CdSe (I4/m, No. 87) / r²SCAN / volume of the conventional unit cell (Z = 8) 549.1 Å³
ZrTaAu₈ (Cmmm, No. 65) / PET-OMAD-S (machine-learned potential) / cell volume V (20 atoms) 347.1 Å³
Sc₂O₃ (R3m, No. 160) / rigid-ion Morse (force field) / cell volume V (hexagonal axes) 189.8 Å³ / number of formula units Z 3
HfVO₄ (P4/mmm, No. 123) / GGA-PBEsol / unit cell volume (Z = 1) 57.87 Å³
fcc Ca (Fm-3m) / MEAM (force field) / volume of the conventional unit cell 173.8 Å³ / number of atoms in the cell 4 / volume per atom 43.45 Å³
CsRbGa₃ (I4/mmm, No. 139) / r²SCAN / cell volume V (Z = 4) 615.0 Å³ / volume per atom 30.75 Å³
Hf₂MoIr (P4/mmm, No. 123) / r²SCAN / conventional cell volume (Z = 1) 70.72 Å³ / volume per atom 17.68 Å³
ZnO (Cm, No. 8) / SevenNet-0 (machine-learned potential) / unit cell volume (16 atoms) 198.6 Å³
AuHg (P3̄m1, No. 164) / r2SCAN+rVV10 / unit cell volume (Z = 2) 78.44 Å³ / volume per atom 19.61 Å³
PbLu15W7TcO48 (P1) / r2SCANh / cell volume V 859.7 Å³ / number of formula units Z 1
V₁₂MnAl₃ (Pmmm, No. 47) / r²SCAN / volume of the conventional unit cell 216.0 Å³ / number of formula units Z 1
PbSrSb₄O₁₂ (P3̄1m, No. 162) / GGA-PBEsol / unit cell volume (Z = 1) 261.4 Å³
BaRuFeS₆ (P6̄m2, No. 187) / r²SCAN / cell volume 203.7 Å³ / number of atoms in the cell 9 / volume per atom 22.63 Å³
MnPS₃ (C2/m, No. 12) / rev-vdW-DF2 / unit cell volume 398.6 Å³ / number of formula units Z 4
Nb₃Al₄ (I4/mmm, No. 139) / PET-OMat-S (machine-learned potential) / unit cell volume (14 atoms) 242.0 Å³ / volume per atom 17.29 Å³
BaCoBeAs₂ (I4̄m2, No. 119) / GGA-PBE / conventional cell volume (10 atoms) 196.9 Å³
SrCaO₂ (I4₁/amd, No. 141) / vdW-DF-C09 / unit cell volume 244.7 Å³ / number of formula units Z 4 / volume per atom 15.30 Å³
SnHf₅N₈ (F4̄3m, No. 216) / GGA-PBE / volume of the conventional unit cell (Z = 4) 748.3 Å³
LaB6 (Pm-3m) / PBE+D3(BJ) / volume of the unit cell (Z = 1) 70.02 Å³
Bi₂HgTe₄ (P6₃mc, No. 186) / r2SCAN+rVV10 / cell volume 495.7 Å³ / number of formula units Z 2 / volume per atom 35.41 Å³
BaHAt (P4/nmm) / PET-MAD-S 1.6 (machine-learned potential) / unit cell volume 189.6 Å³ / number of formula units Z 2
Ti₈CrGa₂ (Immm, No. 71) / r²SCAN / volume of the unit cell 360.4 Å³ / number of atoms in the cell 22 / volume per atom 16.38 Å³
ZrTiC (C2/m, No. 12) / r²SCAN / cell volume V (Z = 4) 183.0 Å³
SrMnZnSb (P4/nmm) / MACE-MPA-0 (machine-learned potential) (remark: not the ground state; doubtful: it relaxed to a cell whose proportions differ from the given one's by over 8%) / cell volume V (Z = 2) 205.0 Å³ / volume per atom 25.63 Å³